Simulation summary

| formula | space group | system | method | remark | result |
|---|---|---|---|---|---|
| CuPS | Pnma | (010) surface, 3.5 Å film | r²SCAN+rVV10 | - | theoretical Eg^dir 1.357 eV |
| tetragonal C₄GeSnTa₄ | I-4, #82 | - | r²SCAN | - | volume 16.1 Å^3/atom |
| rhombohedral As₂Cu₄K | R-3m, #166 | - | r²SCAN+rVV10 | - | density 6.01 g cm⁻³; energy relative to competing phases -15 meV atom⁻¹; E_coh per atom 3.59 eV per atom; density of states at the Fermi level 0.28 per eV per atom |
| monoclinic C₃Cu₃Mn₄Y₂ | C2/c, #15 | - | r²SCAN | - | maximum ρλ over the transport axes 80.2 ×10⁻¹⁶ Ω m² |
| monoclinic Au₂Se₃Si | Cc, #9 | - | GGA-PBEsol | - | volume 23.0 Å^3/atom |
| cubic Ca₄O₁₉Ta₆ | I23, #197 | CB electrons | r²SCAN + SOC | - | highest power factor normalised by the relaxation time at 300 K 3.3 ×10¹⁰ W/(m K² s); highest power factor normalised by the relaxation time at 600 K 8.9 ×10¹⁰ W/(m K² s); highest power factor normalised by the relaxation time at 900 K 15 ×10¹⁰ W/(m K² s) |
| orthorhombic GeMnO₄(100) slab | Cmmm, #65 | top layer O, then MnGeO₂, from the bulk band edges | HSE06 | - | CBM depth below vacuum 6.90 eV |
| film of cubic Li₂Te(111) on tetragonal TeO₂(100) | - | - | r²SCAN+rVV10 with HSE06 band edges | - | VBO (Li₂Te − TeO₂) 2.05 eV; CBO (Li₂Te − TeO₂) 0.840 eV |
| orthorhombic CaGe(010) slab | Cmcm, #63 | top layer Ca, then Ge | r²SCAN | - | outward shift δz of outer Ca atoms with respect to mid-slab -0.07 Å |
| BaCu2SiTe4 | I222 | - | r²SCAN + SOC | The undoped crystal's own electrons and holes change the coefficient by 10 μV/K or more up to 10¹⁹ per cm³ at 300 K, up to 10¹⁹ at 600 K and up to 10²⁰ at 900 K, and the second set's often at heavier doping and lower temperature too. Those values, of which some even have their sign reversed, hang on the gap, and on giving electrons and holes the same relaxation time. r2SCAN usually makes a gap too narrow. HSE06 gives these bands a gap of 0.59 eV | σ/τ (undoped, 300 K) 0.16 ×10¹⁸ per Ω m s; σ/τ (undoped, 600 K) 0.96 ×10¹⁸ per Ω m s; σ/τ (undoped, 900 K) 2.2 ×10¹⁸ per Ω m s |
| rhombohedral ordered Ba₀.₅Sr₀.₅O | R-3m, #166 | Cᵢ | r²SCAN, against HSE06's band edges | - | position of the defect's donor level below E_CBM 1.45 eV; acceptor ionisation energy (EA − EV) 3.29 eV; deepest defect level measured from the nearest band edge 1.45 eV |
| cubic Cl₆KV | F-43m, #216 | uniaxial strain ∥ [111]: +1% | SevenNet-0 (machine-learned potential) | - | volume 30.9 Å^3/atom |